{"compound": "Er(SeO3)F", "space_group": "P21/c", "system": "at a temperature of 600 K", "method": "DFT-r2SCAN", "lattice thermal conductivity (a) [W/(m K)]": 2.0, "lattice thermal conductivity (b) [W/(m K)]": 1.5, "lattice thermal conductivity (c) [W/(m K)]": 1.5}